DFT results

## Ir2HfSn (#194)
r²SCAN results
unscreened plasma energy of the conduction electrons: 4.44 eV
lowest bare plasma energy over all polarisations: 3.55 eV
lowest plasmon frequency: 13.81 eV
opaque-surface solar absorptance α_sol: 49 %
visible light transmission (VLT) through a 10 nm film: 24 %
hyperbolic spectral bandwidth Δ(ħω): 0.00 eV

## Fr2AgAsCl6 (#225), (001) in-plane biaxial strain of +2.4%
MS-B86bl results
calculated smallest direct gap: 2.471 eV

## Eu2SiSe4 (#11)
r2SCAN+rVV10 results
opposite-spin valence band edge below the VBM: 1.89 eV
fully spin-polarised energy range at the bottom of the conduction band: 0.46 eV

## 2H-SrNiO3
r2SCAN+SOC results
spin-splitting energy ΔE (VB): 0.00 meV
linear spin-splitting coefficient for holes: 0.00 eV Å
magnitude of the conduction-band spin splitting: 0.00 meV
conduction-band spin-splitting coefficient α: 0.00 eV Å

## Li4WO5 (#2), Ta incorporated on the W sublattice (TaW)
HSE06 results
transition level ε(0/1-) measured from the VBM: 0.97 eV
transition level ε(0/1-) measured down from the CBM: 4.09 eV

## TaPtGa (F-43m)
HSE06+SOC results
undoped Seebeck coefficient at 900 K: -95 μV/K

## stannite Ag2ZnSnS4
HSEsol results
high-frequency dielectric constant: 6.20
frequency of the softest optical mode at the Brillouin-zone center: 51 1/cm
highest optical phonon frequency for q → 0 including the nonanalytic term: 370 1/cm

## defect stannite ZnGa2Se4
r²SCAN results
upper limit of the phonon spectrum: 293 1/cm
highest LO phonon frequency at Γ: 292 1/cm
DOS-weighted average phonon frequency ωav: 159 1/cm
Debye temp. (from avg. phonon frequency): 306 K
max. phononic bandgap width: 10 1/cm
vibrational energy at 0 K: 29.6 meV per atom

## Ti3Nb2V2N7 (#160), (0001) in-plane biaxial strain of +2.25%
PET-MAD-S 1.6 (machine-learned potential) results
volume per atom: 9.8 Å^3/atom

## alpha-Sr2P2O7, hole-type charge carriers
r2SCAN+SOC results
S at carrier concentration 1e+18 cm⁻³ and T = 900 K: 762 μV/K
S at carrier concentration 1e+19 cm⁻³ and T = 900 K: 564 μV/K
S at carrier concentration 1e+20 cm⁻³ and T = 900 K: 366 μV/K
S at carrier concentration 1e+21 cm⁻³ and T = 900 K: 171 μV/K

## CdZnTe2 (#160), Cr incorporated on the Zn sublattice (CrZn)
r2SCAN+rVV10 with HSE06 band edges results
remark: further charges may be stable
transition level ε(1+/0) measured from the VBM: 0.25 eV
transition level ε(1+/0) measured down from the CBM: 1.44 eV
transition level ε(0/1-) measured from the VBM: 1.17 eV
transition level ε(0/1-) measured down from the CBM: 0.51 eV

## Am2Pd2Zn (#71)
r²SCAN results
m(Am): 6.50 Bohr magnetons